Simulation summary

| Formula | Space group | Case | Theory | Remark | Result |
|---|---|---|---|---|---|
| VS2Cl2 | C2/m | - | r2SCAN+rVV10 | - | mean Bader basin volume (V) 8.7 Å³; mean Bader basin volume (S) 22.3 Å³; mean Bader basin volume (Cl) 24.7 Å³ |
| Y3GaS6 | Cmc2_1 | - | r²SCAN | signs depend on the cell's orientation | piezoelectric stress coefficient (e15) 0.06 C/m²; piezoelectric stress coefficient (e24) -0.03 C/m²; piezoelectric stress coefficient (e31) -0.09 C/m²; piezoelectric stress coefficient (e32) -0.20 C/m²; piezoelectric stress coefficient (e33) 0.11 C/m² |
| ZnHg2S2Se | Cmc2_1 | - | PET-OMat-S (machine-learned potential) | - | formation energy -0.34 eV per atom |
| Fr5CuO2Te | P4/mmm | biaxially strained by -3% in the (110) plane, cell otherwise fixed | PBEsol | - | lowest optical phonon at the zone centre (negative if imaginary) 22.44 cm⁻¹ |
| BaY2Si2O7F2 | P-1 | O antisite on the F site, Wyck. 2i, x/a = 0.35, y/b = 0.48, z/c = 0.07 | r2SCAN with HSE06 band edges | - | zero phonon line (electron capture at charge 0) 5.00 eV |
| MnAsTe2 | R-3m | 1 + 1 superlattice | PET-OMat-S (machine-learned potential) | - | shear modulus (Hill average) 12.11 GPa; Young's modulus (Hill average) 33.66 GPa; Poisson's ratio (Hill average) 0.390; longitudinal speed of sound in a polycrystal 3.260 km/s; transverse speed of sound in a polycrystal 1.384 km/s; elastic Debye temperature 158.7 K |
| α-Li2Te2O5 | - | - | HSE06 | - | calculated band gap 4.45 eV |
| Rb2LaUTe4 | P2/m | - | r2SCAN+rVV10 shifted to the HSE06 gap | - | refractive index at 589 nm (at 9° from c) 2.30; refractive index at 589 nm (along b) 2.34; refractive index at 589 nm (nearly perpendicular to the bc plane) 2.34 |
| C14 HfAl2 | P63/mmc | - | r2SCAN+rVV10 | - | shear modulus 103 GPa; Young's modulus 244 GPa |
| perovskite LaRhO3 | - | - | r²SCAN | - | hole mass (along b) 1.4 m_e; hole mass (along c) 2.6 m_e; hole mass (along a) 3.7 m_e |
| MnPt2O6 | P-31m | - | r²SCAN | - | energy above hull 150 meV/atom; cohesive energy 4.45 eV/atom; density 9.90 g/cm³; formation energy with spin-orbit coupling -0.958 eV/atom |
| HfSn3S4Se2Te2 | Cm | -2.4% (001) biaxial strain | r2SCAN+D3(BJ) | - | lattice constant a 12.33 Å; lattice constant b 7.379 Å; lattice constant c 9.102 Å; density 5.855 g/cm³; mean distance to the nearest neighbour 2.612 Å; shortest distance from Sn to its first shell of neighbours 2.589 Å |
| La2YO3 | P-3m1 | - | r²SCAN | - | plasma energy (a) 4.6 eV; plasma energy (c) 4.9 eV |
| Na3U3NpN8 | R-3m | - | r²SCAN | - | sizes of spin moments (with spin-orbit coupling, U) 0.82 μB; sizes of spin moments (with spin-orbit coupling, Np) 0.98 μB |
| Ba3BiSn2O9 | P-3m1 | - | r²SCAN | - | states at the Fermi level 0.083 per eV per atom |
| Sb2F7 | P2_1/m | S substituting for F, 2e position (0.34, 0.25, 0.62), grown under conditions most conducive to this defect | r2SCAN+rVV10 with HSE06 band edges | further charges may be stable | formation energy with Fermi level in mid gap 2.33 eV |